Simulation summary

r2SCAN+rVV10 gives Cs2Pd2Hg (R-3m) a unit cell volume (hexagonal axes, Z = 3) of 615.0 Å³ and a volume per atom of 41.00 Å³.
HSE06 gives Ta3Ir3ZnSb2 (Imm2) a cell volume V (Z = 2) of 342.7 Å³.